Formula, Symmetry, Functional, Im(ñ) of the film at 365 nm, Re(ñ) of the film at 365 nm
orthorhombic ordered Hf0.5Ti0.5O2, Pbcn, "r2SCAN with the gap of HSE06, with independent particles", 0.00, 2.47